DFT results

When monoclinic Ag<sub>3</sub>Ga<sub>2</sub>InO<sub>6</sub> in C2/m is calculated with PBEsol, the mean linear thermal expansion coefficient at 300 K is 7.644 10⁻⁶/K, the mean Grüneisen parameter at 300 K is 1.205, the heat capacity at constant pressure at 300 K is 244.7 J/(mol K) and the entropy at 298.15 K is 286.1 J/(mol K).
We ran r2SCAN+rVV10 on Ba2BiMnTe5 in Cmc21 and found that its energy above hull is 51 meV/atom, its cohesive energy is 3.66 eV/atom, its states at Fermi level is 0.35 per eV per atom, its unenhanced Sommerfeld coefficient is 7.38 mJ/(mol K²), its density is 6.10 g/cm³ and its formation energy with spin-orbit coupling is -1.086 eV/atom.
We ran PBEsol+DMFT at 600 K with a fixed double counting on cubic Co<sub>6</sub>TeY<sub>12</sub> in Im-3 and found that its magnetic ions' share of the states at the poorer edge of the gap by DMFT, taken as 0 if there is no gap or a wide band sets it is 0.00 % and its electronic heat capacity coefficient by DMFT is 42.9 mJ/(mol K²).
When triclinic Au<sub>4</sub>CuZn<sub>7</sub> in P-1 is calculated with r²SCAN, the energy above hull is 37 meV/atom, the cohesive energy is 2.48 eV/atom, the states at Fermi level is 0.22 per eV per atom, the unenhanced Sommerfeld coefficient is 6.1 mJ/(mol K²), the density is 12.06 g/cm³ and the formation energy with spin-orbit coupling is -0.170 eV/atom.